DFT results

crystal  symmetry  system  method  remark  result  observed
La6Cu5Au  Immm  -  r2SCAN meta-GGA  -  Drude plasma frequency 4.55 eV; r.m.s. Fermi speed 5.46 ×10⁵ m/s; resistivity–mean free path product (ρλ) 13.6 ×10⁻¹⁶ Ω m²; ωp,min 4.41 eV; largest principal plasma frequency 4.77 eV; ρλ along the most favorable axis 12.4 ×10⁻¹⁶ Ω m²  -
MgCu2-type SrPt2  -  -  r2SCAN meta-GGA  -  temperature coefficient of resistivity at room temperature 0.34 % per K; volume resistivity at 77 K 5.3 uOhm cm; electrical resistivity ρ at room temperature of a 8 nm wire oriented along the most favourable of the three axes 45 uOhm cm; current-weighted MFP at room temperature 6.2 nm; τ_Drude (300 K) 9.4 fs; carrier thermal conductivity at room temperature according to the Wiedemann–Franz law 29 W/mK  -
Co2NiIr2  P-1  -  r2SCAN meta-GGA  -  Drude plasma frequency 3.43 eV; r.m.s. Fermi speed 2.38 ×10⁵ m/s; resistivity–mean free path product (ρλ) 11.1 ×10⁻¹⁶ Ω m²; ωp,min 2.84 eV; largest principal plasma frequency 3.76 eV; ρλ along the most favorable axis 9.07 ×10⁻¹⁶ Ω m²  -
monoclinic InAl2P3  Cc, No. 9  (101) surface plane, outermost layer P, subsurface InAl2P, from the bulk band edges  HSE06 hybrid DFT  -  surface ionization energy 6.00 eV  -
orthorhombic GeSi6C7  Imm2, No. 44  -  DFT (PBEsol)  doubtful  effective mass of electrons 0.29 m_0  -
BaCaO4  Cmmm  1 + 1 superlattice  B1WC  -  theoretical energy gap 3.98 eV  -
HfIr7  Fm-3m  -  r²SCAN+SOC  -  ΔEf -0.40 eV atom⁻¹  -
orthorhombic GaTeF  Pnnm, No. 58  at T = 300 K  r²SCAN+rVV10  -  κL 1.9 W/mK; isotopically pure lattice thermal conductivity 1.9 W/mK; κph with boundary scattering for 100 nm grains 1.4 W/mK; thermal diffusivity α (lattice only) 1.2 mm²/s; constant-volume heat capacity 1.65 MJ/(m³ K); Cv-weighted anharmonic phonon linewidth as % of frequency 3.2  -
monoclinic HfSn2PtSe8  Cm, No. 8  free-standing 2D crystal, 2 ML  r²SCAN+D3(BJ)  -  cleavage energy 0.34 J/m2  -
SRO (010) grown on Y3Ge5 (011)  -  -  r²SCAN+rVV10  -  work of separation W_sep 4.25 J/m2; shortest film–substrate distance 2.13 Å; Φ(SrRuO3) − Φ(Y3Ge5) 1.92 eV  -
AgNb2O6  P21/c  -  r2SCAN meta-GGA  without LO-TO splitting  highest optical phonon frequency at Γ 875 cm-1  -
Cu2SiS3  Fdd2  -  r2SCAN meta-GGA  -  energy above the ground-state hull 10 meV/atom; cohesion energy 4.10 eV atom⁻¹; mass density 3.99 g/cm3  Cu2SiS3 (tetragonal): density = 3.63 g/cm³ (300 K, low-temperature allotrope)
hexagonal CaZnOS  P63mc, No. 186  -  r2SCAN meta-GGA  -  V/N 17.3 A^3/atom  -
InGaSeTe  R3m  -  HSE06+D3(BJ)  -  theoretical energy gap 0.62 eV  -
orthorhombic Ba7CoV6O21Cl4  Cmcm, No. 63  -  r²SCAN+U  -  average QTAIM atomic volume of Ba 24.1 Å3; average QTAIM atomic volume of Co 9.9 Å3; average QTAIM atomic volume of V 7.4 Å3; average QTAIM atomic volume of O 15.1 Å3; average QTAIM atomic volume of Cl 29.4 Å3  -
triclinic HgZn4Te3S2  P1, No. 1  -  PET-OMAD-S (machine-learned potential)  -  Voigt–Reuss–Hill shear modulus 23.66 GPa; E_Hill 62.03 GPa; maximum phonon frequency at Γ (simulation cell) 295.2 cm-1; HgZn4S5–HgZn4Te5 mixing energy (I-4 endmembers as reference) 25.45 meV/atom; Poisson's ratio νH in the Hill approximation 0.311; longitudinal sound velocity vl (polycrystalline) 3.792 km s⁻¹  -
Na2CuSnCl6  R3  -  HSE06 hybrid DFT  doubtful: it includes the strain energy of another functional's geometry  ΔEf -1.21 eV atom⁻¹  -
tetragonal Hf3TiO8  I-42m, No. 121  oxygen self-interstitial (O_i)  r²SCAN with HSE06 band edges  -  (0/2-) CTL above the VBM 2.39 eV; (0/2-) CTL below the CBM 2.77 eV  -
monoclinic GaBrI2  Cm, No. 8  -  PET-OMAD-S+D3(BJ) (machine-learned potential)  -  Voigt–Reuss–Hill shear modulus 7.72 GPa; E_Hill 19.55 GPa; Poisson's ratio νH in the Hill approximation 0.266  -
rhombohedral RbNaPb2I6  R3, No. 146  -  r²SCAN+rVV10  -  occupation n_4p per Rb atom 6.0; Rb 4p-band center vs. VBM (occupied states) -10.18 eV; occupation n_6s per Pb atom 2.0; Pb 6s-band center vs. VBM (occupied states) -7.13 eV; occupation n_6p per Pb atom 1.6; occupation n_5p per I atom 5.4  -
rhombohedral Cs2LiScCl6  R-3m, No. 166  at T = 300 K  r²SCAN+rVV10  -  upper cut-off frequency enclosing 50% of the integrated spectral thermal conductivity κ(ω) 29 cm-1; upper cut-off frequency enclosing 90% of the integrated spectral thermal conductivity κ(ω) 83 cm-1  -
monoclinic Al4GeO8  C2/m, No. 12  aluminum self-interstitial (Al_i)  r²SCAN with HSE06 band edges  -  unpaired-electron count n_unp at a net charge of +3 0.00; unpaired-electron count n_unp at a net charge of +1 0.00; unpaired-electron count n_unp at a net charge of 0 1; unpaired-electron count n_unp at a net charge of -1 0.00  -
tetragonal CaAgSe2  P4/mmm, No. 123  -  r2SCAN meta-GGA  -  electronic DOS in a window of about ±0.2 eV centered on the Fermi energy 0.372 states/eV per atom; avg. Fermi velocity vF 6.170 10⁵ m/s  -
beta-Ga2O3  C2/m  In on Ga's site next to Ti on Ga's site  HSE06 hybrid DFT  -  association energy (Fermi level at the host's own trapped hole's level, energy released on pairing) 0.03 eV; association energy (EF = Ev + Eg/2, energy released on pairing) 0.03 eV; association energy (n-type limit, EF = Ec, energy released on pairing) 0.01 eV; association energy (neutral defects, energy released on pairing) 0.01 eV  -
orthorhombic LaY2Al  Immm, No. 71  -  r2SCAN meta-GGA  -  Vzz(La) -6.27 ×10²¹ V/m²; La-site field-gradient asymmetry parameter 0.25; La quadrupolar coupling constant CQ (absolute value) 31.2 MHz; position of the highest-frequency peak in the lanthanum NQR spectrum 6.65 MHz; Vzz(Y) 5.12 ×10²¹ V/m²; Y-site field-gradient asymmetry parameter 0.93  -
Ba2MgBi2  Cmc21  -  r2SCAN meta-GGA  -  harmonic average of the effective mass of holes over crystal directions 0.259 m_0  -
monoclinic Hg3VTe2F6  C2/m, No. 12  -  r²SCAN+U  -  mh at 2° to [100] 4.3 m_0; m*h,b 10 m_0  -
non-crystalline 67Ta2O5–33La2O3 (mol%)  -  -  r²SCAN+rVV10  a learned potential made the glass  mean Born effective charge of lanthanum 4.39 e; mean Born effective charge of oxygen -2.41 e; mean Born effective charge of tantalum 5.65 e  -
P63/mcm Zr5Al3C(10-10) on Cmcm InVO4(001)  -  -  r²SCAN+rVV10  this method failed a lab check: work of separation  work of separation W_sep 2.26 J/m2  -
CaCu3Mn2Ru2O12  C2/m  -  r²SCAN+U  -  N_3d(EF) of Ca in states/(eV·Ca atom) 0.008; N_3d(EF) of Cu in states/(eV·Cu atom) 0.018; N_3d(EF) of Mn in states/(eV·Mn atom) 0.42; N_4d(EF) of Ru in states/(eV·Ru atom) 0.38; N_2p(EF) of O in states/(eV·O atom) 0.087  -
monoclinic CoSn4Bi  C2/c, No. 15  -  r2SCAN meta-GGA  -  Drude plasma frequency 3.61 eV; r.m.s. Fermi speed 4.89 ×10⁵ m/s; resistivity–mean free path product (ρλ) 20.4 ×10⁻¹⁶ Ω m²; ωp,min 2.75 eV; largest principal plasma frequency 4.28 eV; ρλ along the most favorable axis 15.3 ×10⁻¹⁶ Ω m²  -
YB6  Pm-3m  -  HSEsol  -  Debye temperature TD 730 K  Debye temperature = 922 K